Computed values

We ran DFT (r2SCAN) on the (1 0 0) A15 Nb$_{3}$Bi surface (half a plane of Nb termination above Nb$_{2}$Bi) and found that its workfunction is 3.8 eV.
When the (001) surface of MnP-type FeAs in Pnma is calculated with DFT (r2SCAN), the workfunction is 5.1 eV.
We ran DFT (r2SCAN) on the (1 0 1) PrMn$_{4}$Al$_{8}$ surface in I4/mmm (Al termination above Al and Mn$_{2}$Al$_{2}$) and found that its workfunction is 4.4 eV.
When the (1 1 0) Ba$_{4}$MgIn surface in P4/mmm (film thickness 12.0 Å) is calculated with EV93, the workfunction is 2.2 eV.
When the (1 0 1) HfRh$_{4}$Zn$_{3}$ surface in P4/mmm (half a plane of Rh termination above 2 Zn) is calculated with DFT (r2SCAN), the workfunction is 4.6 eV.
We ran DFT (PBEsol) on a (11$\bar{2}$0)-oriented surface of vanadium sesquisulfide (V$_{2}$S$_{3}$) in R$\bar{3}$c (film thickness 5.6 Å) and found that its workfunction is 5.0 eV.
When the (10-10) surface of Ni2P in P-62m (ending in Ni over P, Ni and Ni2P) is calculated with DFT (r2SCAN), the workfunction is 5.0 eV.
When the (1 1 0) LaZnAl surface in C2/m (film thickness 15.8 Å) is calculated with MS1, the workfunction is 3.1 eV.
We ran DFT (r2SCAN) on the (001) surface of Sr3Ga4 in Immm (ending in Sr over Ga) and found that its workfunction is 2.5 eV.
We ran DFT (r2SCAN) on the (1 0 0) ScTiAl$_{4}$ surface in F$\bar{4}$3m and found that its workfunction is 3.7 eV.
We ran DFT (r2SCAN) on the (1 1 0) BaCuSn$_{2}$ surface in Cmcm and found that its workfunction is 2.7 eV.
When the (01$\bar{1}$3) W$_{2}$Re$_{6}$B surface in P$\bar{3}$m1 is calculated with DFT (r2SCAN), the workfunction is 5.0 eV.
We ran DFT (r2SCAN) on the (1 0 0) AgAu$_{5}$ surface in C2/m and found that its workfunction is 5.1 eV.
We ran DFT (r2SCAN) on the (01$\bar{1}$2) HgIn surface in R$\bar{3}$m (HgIn termination above HgIn) and found that its workfunction is 4.0 eV.
When the (01-13) surface of Nb2C in P-3m1 is calculated with r2SCAN+rVV10, the workfunction is 3.9 eV.
We ran DFT (r2SCAN) on the (1 3 1) Zr$_{3}$NiIr$_{2}$GaAl$_{2}$ surface in Amm2 (2 Ir termination above 2 Zr) and found that its workfunction is 4.2 eV.
When the (0 0 1) V$_{3}$Cu$_{2}$ surface in I4/mmm (film thickness 6.9 Å) is calculated with DFT (r2SCAN), the workfunction is 4.6 eV.
When the (0 1 1) Hg$_{3}$Bi$_{4}$Sb$_{2}$ surface in P$\bar{1}$ (half a plane of Hg termination above Bi$_{2}$Sb, pattern: 1 of 2 that end so) is calculated with r2SCAN+rVV10, the workfunction is 4.2 eV.
When the (0 0 1) Y$_{5}$Pt$_{2}$Sb surface in I4/mcm (half a plane of Sb termination above 2 Y) is calculated with DFT (r2SCAN), the workfunction is 3.7 eV.